First-principles data

At the DFT-r2SCAN level, BaSrTiGeO6 in F-43m shows a unit cell volume (40 atoms) of 476.0 Å³ and a volume per atom of 11.90 Å³. At the DFT-HSE06 level, Mg2Zn3SSe4 in Imm2 shows a unit cell volume of 473.8 Å³ and a number of formula units Z of 2. At the DFT-r2SCAN level, HfTi2O6 in P4_2/mnm shows a unit cell volume (Z = 2) of 199.6 Å³ and a volume per atom of 11.09 Å³. At the MACE-MPA-0 (machine-learned potential) level, SrCaTe2 in R-3m shows a unit-cell volume (hexagonal axes, 12 atoms) of 423.9 Å³ and a volume per atom of 35.33 Å³. At the DFT-HSE06 level, Sr2SH2 in P-3m1 shows a volume of the conventional unit cell (5 atoms) of 105.7 Å³. According to DFT (LDA), hexagonal GaTe in P6_3/mmc has a conventional cell volume (Z = 4) of 229.8 Å³. At the DFT-r2SCAN level, BeB2CN4 in I-4 shows a unit cell volume of 95.52 Å³, a number of formula units Z of 2 and a volume per atom of 5.970 Å³. At the DFT-r2SCAN level, ordered Ni4Sn0.5Ge0.5 in C2/m shows a cell volume V of 254.8 Å³ and a number of atoms in the cell of 20. According to DFT-r2SCAN, CaIn2 in P6_3/mmc has a volume of the conventional unit cell (Z = 2) of 161.8 Å³. At the r²SCAN+rVV10 level, Na4Bi3MnSe8 in R-3m shows a unit-cell volume (hexagonal axes) of 1211 Å³ and a number of formula units Z of 3. According to DFT-PBEsol, Y2Fe3Co in P6_3/mmc has a unit cell volume (Z = 2) of 182.2 Å³. According to DFT-PBEsol, NbNi in P4/mmm has a unit-cell volume of 27.50 Å³ and a number of atoms in the cell of 2.